r2SCAN+rVV10 gives the (0001) face of NaZr2AsTe2 (R-3m, rhombohedral) (terminated by a half layer of Na over Te) an E_vac − E_F of 1.62 eV.
DFT-r2SCAN gives the (100) face of CaZnGa3 (I4mm, tetragonal) (4.1 Å slab) an E_vac − E_F of 4.09 eV.
DFT-r2SCAN gives the (101) face of Ca5Ag3 (I4/mcm, tetragonal) (terminated by Ca over Ca and Ag) an E_vac − E_F of 2.70 eV.
DFT-PBEsol predicts that the (210) face of Ti3Zn2N (P4132, cubic) has an E_vac − E_F of 3.75 eV.
DFT-r2SCAN predicts that the (001) surface of MgPd4Au3 (I4/mmm) (ending in 2 Au over 2 Pd) has an E_vac − E_F of 5.28 eV.
DFT-r2SCAN predicts that the (211) surface of Rh3Ge (I4/mcm) has an E_vac − E_F of 4.74 eV.
DFT-r2SCAN predicts that the (110) surface of Co5Ga3 (Cmmm) (ending in half a plane of CoGa over CoGa and 2 Co) has an E_vac − E_F of 4.59 eV.
DFT-r2SCAN predicts that the (100) surface of HfSn (P213) has an E_vac − E_F of 3.86 eV.
r2SCAN+rVV10 predicts that the (001) face of Hg2CdSe3 (Cc, monoclinic) (terminated by a half layer of Hg2Cd over 3 Se) has an E_vac − E_F of 5.61 eV.
DFT-r2SCAN predicts that the (100) surface of La2Au (Pnma) (ending in 2 La over La) has an E_vac − E_F of 2.54 eV.
DFT-PBEsol gives the (010) face of ScHf3Pt2 (Pmc21, orthorhombic) (8.1 Å slab) an E_vac − E_F of 3.71 eV.
DFT-r2SCAN predicts that the (001) face of NbIr (P4/mmm, tetragonal) (terminated by a half layer of Ir over Nb) has an E_vac − E_F of 4.41 eV.